r2SCAN+U gives Ba3MnTi2O8 (P-3m1) a dNN(Ti–O) of 1.78 Å, a dNN(Mn–O) of 2.20 Å and a dNN(Ba–O) of 2.46 Å.